HSE06 hybrid DFT predicts that HgMg4Te5 [R-3m] (at 4 GPa) has a calculated band gap of 0.00 eV. r²SCAN+rVV10 predicts that K2Pu2Se6Zr [C2/m] has a hole mass (along a) of 0.28 m_e, a hole mass (along b) of 0.85 m_e and a hole mass (normal to the ab plane) of 16 m_e.